Computed values

[HSE06] Li6Si2O7 (space group P-421m): calculated direct gap Eg^dir = 6.91 eV
[r²SCANh] CaZn2P2 (space group No. 164): calculated direct gap Eg^dir = 1.96 eV, mass per unit volume = 4.06 g/cm³